Calculated properties

compound  space group  theory  L*  a* coordinate in CIELAB color space  b* value  chroma in the CIE L*a*b* colour space
AuZrHf$_{2}$N  P4/mmm  r2SCAN  78  -2  -2  3